{"compound": "alumotantite (aluminum orthotantalate)", "system": "(001) surface plane", "method": "r2SCAN", "surface ionization energy [eV]": 8.13}